formula, symmetry, functional, result
KAg2AsO4, I-42m, DFT (r2SCAN), shortest As–O bond length 1.70 Å; shortest Ag–O bond length 2.34 Å; shortest K–O bond length 2.87 Å
HfZrRhCu, F-43m, DFT (r2SCAN), shortest Hf–Cu bond length 2.82 Å; shortest Hf–Rh bond length 2.82 Å; shortest Zr–Rh bond length 2.82 Å
RbAuPaTe3, Cmcm, r2SCAN+rVV10, shortest Au–Te bond length 2.75 Å; shortest Pa–Te bond length 3.09 Å; shortest Rb–Te bond length 3.64 Å
Na2HPO3·5H2O, Pmn21, r2SCAN+rVV10, shortest H–O bond length 0.98 Å; shortest H–P bond length 1.41 Å; shortest P–O bond length 1.52 Å; shortest Na–O bond length 2.27 Å
Na₂(H₂SeO₃)(SeO₄)·H₂O, Cmc2₁, DFT (r2SCAN), shortest H–O bond length 0.97 Å; shortest Se–O bond length 1.63 Å; shortest Na–O bond length 2.34 Å
Al2 Pd1 Pt2, P4/mbm, DFT (r2SCAN), shortest Pt–Al bond length 2.51 Å; Pd–Pd nearest-neighbor distance 2.79 Å
Cs2SrUSe4, P2/m, r2SCAN+rVV10, shortest U–Se bond length 2.81 Å; shortest Sr–Se bond length 3.09 Å; shortest Cs–Se bond length 3.52 Å
Ga1 Ir1 Ni3, P2₁/c, DFT (r2SCAN), shortest Ni–Ga bond length 2.48 Å; Ni–Ni nearest-neighbor distance 2.52 Å; shortest Ni–Ir bond length 2.53 Å
Al1 Hf1 Mo1 Ti1, P4mm, DFT (r2SCAN), shortest Ti–Mo bond length 2.73 Å; shortest Ti–Al bond length 2.81 Å; shortest Hf–Mo bond length 2.83 Å
Dy2Co2Al, Immm, DFT (r2SCAN), Co–Co nearest-neighbor distance 2.27 Å; shortest Co–Al bond length 2.56 Å; shortest Dy–Co bond length 2.92 Å
C11H11BF2O3S, P-1, r2SCAN+rVV10, shortest C–H bond length 1.08 Å; shortest C–O bond length 1.30 Å; shortest B–F bond length 1.38 Å; C–C nearest-neighbor distance 1.38 Å; shortest C–S bond length 1.73 Å
As2 Ba2 Te5, P2₁, r2SCAN+rVV10, shortest As–Te bond length 2.60 Å; shortest Ba–Te bond length 3.46 Å
In1 Sc2 Zn2, Cmmm, DFT (r2SCAN), Zn–Zn nearest-neighbor distance 2.49 Å; shortest Zn–In bond length 2.78 Å; shortest Sc–Zn bond length 2.88 Å
Al4 Ce1 Ni1, Cmcm, DFT (r2SCAN), shortest Ni–Al bond length 2.30 Å; Al–Al nearest-neighbor distance 2.59 Å; shortest Ce–Al bond length 3.02 Å
C₈H₅ClO₃, P2₁/c, r2SCAN+rVV10, shortest H–O bond length 1.00 Å; shortest C–H bond length 1.08 Å; shortest C–O bond length 1.22 Å; C–C nearest-neighbor distance 1.39 Å; shortest C–Cl bond length 1.73 Å
BiCu3O2(SeO3)2Cl, Pmmn, r2SCAN+U+rVV10, shortest Se–O bond length 1.69 Å; shortest Cu–O bond length 1.92 Å; shortest Bi–O bond length 2.26 Å; shortest Cu–Cl bond length 3.05 Å
Cl4 Li6 O1, R3̄c, DFT (r2SCAN), shortest Li–O bond length 1.89 Å; shortest Li–Cl bond length 2.43 Å
Bi2 Ca3 Pt1, Pnma, r2SCAN+rVV10, shortest Pt–Bi bond length 2.81 Å; shortest Ca–Pt bond length 3.00 Å
Ce1 Rb2 S6 Y2, C2/m, r2SCAN+rVV10, shortest Ce–S bond length 2.73 Å; shortest Y–S bond length 2.74 Å; shortest Rb–S bond length 3.33 Å
Ru1 Sc1 Zn1 Zr1, P4mm, DFT (r2SCAN), shortest Zr–Ru bond length 2.77 Å; shortest Sc–Ru bond length 2.84 Å; shortest Sc–Zn bond length 2.87 Å
ScPtP, P-62m, DFT (r2SCAN), shortest Pt–P bond length 2.42 Å; shortest Sc–P bond length 2.65 Å
Ge1 Ho1 Pd1, Imm2, DFT (r2SCAN), shortest Pd–Ge bond length 2.53 Å; shortest Ho–Pd bond length 2.93 Å; shortest Ho–Ge bond length 2.96 Å
B7 Br1 Cu3 O13, F4̄3c, r2SCAN+U, shortest B–O bond length 1.43 Å; shortest Cu–O bond length 2.00 Å; shortest Cu–Br bond length 2.99 Å
Fe6 Ge6 Tb1, Cmcm, DFT (r2SCAN), shortest Fe–Ge bond length 2.48 Å; Ge–Ge nearest-neighbor distance 2.51 Å; shortest Tb–Ge bond length 2.83 Å